Calculations on Ca4Al2Ge2AsP [#6] with DFT-r2SCAN (remark: doubtful) yield an imaginary part of the refractive index at 589 nm of 1.122.